Calculated properties

At the r2SCAN meta-GGA level, Ga2 Mg5 Sr1 (#71) (remark: metallic, and in good metals electrons carry most of the heat) shows a bulk over shear modulus of 1.56, a longitudinal sound speed of 5.03 km/s, a transverse sound speed of 2.95 km/s, a mean sound speed of 3.28 km/s, a Debye temperature of 338 K and a minimum lattice thermal conductivity of 0.73 W/(m K). At the r2SCAN meta-GGA level, Co2Rh (Cm) (remark: metallic, and in good metals electrons carry most of the heat) shows a bulk over shear modulus of 2.42, a longitudinal sound speed of 5.88 km/s, a transverse sound speed of 3.04 km/s, a mean sound speed of 3.40 km/s, a Debye temperature of 442 K and a minimum lattice thermal conductivity of 1.3 W/(m K). At the r2SCAN meta-GGA level, Ni4 Sn2 Y1 Zn1 (#166) (remark: metallic, and in good metals electrons carry most of the heat) shows a bulk over shear modulus of 2.81, a longitudinal sound speed of 4.59 km/s, a transverse sound speed of 2.25 km/s, a mean sound speed of 2.53 km/s, a Debye temperature of 300 K and a minimum lattice thermal conductivity of 0.80 W/(m K). According to r2SCAN meta-GGA, beta-trizinc bis(orthophosphate) has a bulk over shear modulus of 2.65, a longitudinal sound speed of 5.63 km/s, a transverse sound speed of 2.82 km/s, a mean sound speed of 3.16 km/s, a Debye temperature of 415 K and a minimum lattice thermal conductivity of 1.2 W/(m K). At the r2SCAN meta-GGA level, O6 P2 Pd1 (#53) shows a bulk over shear modulus of 1.85, a longitudinal sound speed of 4.17 km/s, a transverse sound speed of 2.33 km/s, a mean sound speed of 2.60 km/s, a Debye temperature of 324 K and a minimum lattice thermal conductivity of 0.86 W/(m K). According to r²SCAN+U, Cr1 F6 Ga1 (#148) has a bulk over shear modulus of 0.89, a longitudinal sound speed of 5.04 km/s, a transverse sound speed of 3.38 km/s, a mean sound speed of 3.69 km/s, a Debye temperature of 486 K and a minimum lattice thermal conductivity of 1.3 W/(m K). At the r2SCAN meta-GGA level, Cu2 Ge1 Pd8 (#12) (remark: metallic, and in good metals electrons carry most of the heat) shows a bulk over shear modulus of 4.20, a longitudinal sound speed of 4.52 km/s, a transverse sound speed of 1.92 km/s, a mean sound speed of 2.17 km/s, a Debye temperature of 266 K and a minimum lattice thermal conductivity of 0.79 W/(m K). At the r2SCAN meta-GGA level, Ba1 Hf2 O7 Zn2 (#139) shows a bulk over shear modulus of 2.34, a longitudinal sound speed of 5.73 km/s, a transverse sound speed of 2.99 km/s, a mean sound speed of 3.34 km/s, a Debye temperature of 426 K and a minimum lattice thermal conductivity of 1.2 W/(m K). According to r2SCAN meta-GGA, Mg2 Pd1 Sc2 (#139) (remark: metallic, and in good metals electrons carry most of the heat) has a bulk over shear modulus of 1.73, a longitudinal sound speed of 5.33 km/s, a transverse sound speed of 3.05 km/s, a mean sound speed of 3.38 km/s, a Debye temperature of 365 K and a minimum lattice thermal conductivity of 0.83 W/(m K). At the r2SCAN meta-GGA level, Hf1 In1 Ni1 Rh1 (#216) (remark: metallic, and in good metals electrons carry most of the heat) shows a bulk over shear modulus of 3.09, a longitudinal sound speed of 4.59 km/s, a transverse sound speed of 2.18 km/s, a mean sound speed of 2.45 km/s, a Debye temperature of 290 K and a minimum lattice thermal conductivity of 0.78 W/(m K). According to r²SCAN+rVV10, Cs2GeSe4 (C2/m) has a bulk over shear modulus of 2.08, a longitudinal sound speed of 2.48 km/s, a transverse sound speed of 1.34 km/s, a mean sound speed of 1.50 km/s, a Debye temperature of 136 K and a minimum lattice thermal conductivity of 0.27 W/(m K). According to r²SCAN+U, Mn1 O13 Te6 (#148) has a bulk over shear modulus of 1.36, a longitudinal sound speed of 3.81 km/s, a transverse sound speed of 2.32 km/s, a mean sound speed of 2.56 km/s, a Debye temperature of 311 K and a minimum lattice thermal conductivity of 0.78 W/(m K). At the r²SCAN+U level, Fe11 O12 (#2) shows a bulk over shear modulus of 2.53, a longitudinal sound speed of 6.82 km/s, a transverse sound speed of 3.47 km/s, a mean sound speed of 3.89 km/s, a Debye temperature of 531 K and a minimum lattice thermal conductivity of 1.6 W/(m K). According to r2SCAN meta-GGA, F6 Fr2 In1 Rb1 (#225) has a bulk over shear modulus of 2.34, a longitudinal sound speed of 3.06 km/s, a transverse sound speed of 1.60 km/s, a mean sound speed of 1.79 km/s, a Debye temperature of 191 K and a minimum lattice thermal conductivity of 0.45 W/(m K). According to r2SCAN meta-GGA, B2 Ba1 Mg2 O6 (#2) has a bulk over shear modulus of 3.07, a longitudinal sound speed of 5.50 km/s, a transverse sound speed of 2.62 km/s, a mean sound speed of 2.95 km/s, a Debye temperature of 367 K and a minimum lattice thermal conductivity of 1.0 W/(m K). According to r2SCAN meta-GGA, N1 Te1 U1 (#129) (remark: metallic, and in good metals electrons carry most of the heat) has a bulk over shear modulus of 1.44, a longitudinal sound speed of 2.85 km/s, a transverse sound speed of 1.71 km/s, a mean sound speed of 1.89 km/s, a Debye temperature of 201 K and a minimum lattice thermal conductivity of 0.45 W/(m K).